| Crystal | Symmetry | Method | Mean longitudinal polar phonon [meV] |
|---|---|---|---|
| Lu7YO12 | I212121 | r2SCAN | 70 |
| ordered Mg₀.₅Zn₀.₅Se | P3m1, No. 156 | r²SCAN+rVV10 and r²SCAN | 35 |
| LaZnPO | P4/nmm, No. 129 | r2SCAN | 42 |
| MgBe₂P₂ | P3̄m1, No. 164 | r2SCAN | 50 |